With HSE06 + spin-orbit coupling, we obtain for hole carriers in tetragonal MgBeS₂ (I4̄2d, no. 122) a Seebeck coefficient at 900 K and a carrier concentration of 1e+18 cm⁻³ of 774 uV/K, a Seebeck coefficient at 900 K and a carrier concentration of 1e+19 cm⁻³ of 576 uV/K, a Seebeck coefficient at 900 K and a carrier concentration of 1e+20 cm⁻³ of 379 uV/K and a Seebeck coefficient at 900 K and a carrier concentration of 1e+21 cm⁻³ of 193 uV/K. With r²SCAN + spin-orbit coupling, we obtain for hole carriers in monoclinic Sr₂NdTaO₆ (P2₁/c, no. 14) (remark: The holes are so heavy that they may hop rather than move in bands, which the calculation assumes) a Seebeck coefficient at 900 K and a carrier concentration of 1e+18 cm⁻³ of 876 uV/K, a Seebeck coefficient at 900 K and a carrier concentration of 1e+19 cm⁻³ of 677 uV/K, a Seebeck coefficient at 900 K and a carrier concentration of 1e+20 cm⁻³ of 479 uV/K and a Seebeck coefficient at 900 K and a carrier concentration of 1e+21 cm⁻³ of 280 uV/K. Calculations on holes in KAl2(PO4)2F·4H2O (Pba2) with HSE06 + spin-orbit coupling (remark: The holes are so heavy that they may hop rather than move in bands, which the calculation assumes) yield a Seebeck coefficient at 900 K and a carrier concentration of 1e+18 cm⁻³ of 850 uV/K, a Seebeck coefficient at 900 K and a carrier concentration of 1e+19 cm⁻³ of 652 uV/K, a Seebeck coefficient at 900 K and a carrier concentration of 1e+20 cm⁻³ of 453 uV/K and a Seebeck coefficient at 900 K and a carrier concentration of 1e+21 cm⁻³ of 252 uV/K. Calculations on negative charge carriers (e⁻) in monoclinic NaYMgWO₆ (P2₁, no. 4) with r²SCAN + spin-orbit coupling (remark: The electrons are so heavy that they may hop rather than move in bands, which the calculation assumes) yield a Seebeck coefficient at 900 K and a carrier concentration of 1e+18 cm⁻³ of -833 uV/K, a Seebeck coefficient at 900 K and a carrier concentration of 1e+19 cm⁻³ of -635 uV/K, a Seebeck coefficient at 900 K and a carrier concentration of 1e+20 cm⁻³ of -437 uV/K and a Seebeck coefficient at 900 K and a carrier concentration of 1e+21 cm⁻³ of -239 uV/K. Calculations on holes in Sr3GeO (Imma) with r²SCAN + spin-orbit coupling (remark: The undoped crystal's own electrons and holes change the coefficient by 10 μV/K or more up to 10¹⁸ per cm³ at 600 K and up to 10¹⁹ at 900 K, and the second set's often at heavier doping and lower temperature too. Those values hang on the gap, and on giving electrons and holes the same relaxation time. r2SCAN usually makes a gap too narrow. HSE06 gives these bands a gap of 0.56 eV) yield a Seebeck coefficient at 900 K and a carrier concentration of 1e+18 cm⁻³ of 66 uV/K, a Seebeck coefficient at 900 K and a carrier concentration of 1e+19 cm⁻³ of 295 uV/K, a Seebeck coefficient at 900 K and a carrier concentration of 1e+20 cm⁻³ of 193 uV/K and a Seebeck coefficient at 900 K and a carrier concentration of 1e+21 cm⁻³ of 78 uV/K. With HSE06 + spin-orbit coupling, we obtain for electrons in rhombohedral CsGeBr3 (R3m) a Seebeck coefficient at 900 K and a carrier concentration of 1e+18 cm⁻³ of -592 uV/K, a Seebeck coefficient at 900 K and a carrier concentration of 1e+19 cm⁻³ of -399 uV/K, a Seebeck coefficient at 900 K and a carrier concentration of 1e+20 cm⁻³ of -232 uV/K and a Seebeck coefficient at 900 K and a carrier concentration of 1e+21 cm⁻³ of -108 uV/K. Calculations on hole carriers in orthorhombic C₃H₄AgN₃ (Pna2₁, no. 33) with r²SCAN + spin-orbit coupling yield a Seebeck coefficient at 900 K and a carrier concentration of 1e+18 cm⁻³ of 797 uV/K, a Seebeck coefficient at 900 K and a carrier concentration of 1e+19 cm⁻³ of 599 uV/K, a Seebeck coefficient at 900 K and a carrier concentration of 1e+20 cm⁻³ of 400 uV/K and a Seebeck coefficient at 900 K and a carrier concentration of 1e+21 cm⁻³ of 201 uV/K. Calculations on electrons in SrAl2Ge2O8 (P-3) with r²SCAN + spin-orbit coupling yield a Seebeck coefficient at 900 K and a carrier concentration of 1e+18 cm⁻³ of -534 uV/K, a Seebeck coefficient at 900 K and a carrier concentration of 1e+19 cm⁻³ of -337 uV/K and a Seebeck coefficient at 900 K and a carrier concentration of 1e+20 cm⁻³ of -155 uV/K.